DFT results

Calculations on BaSr3O8 in Immm with PBEsol yield a volume of the unit cell (24 atoms) of 342.5 Å³.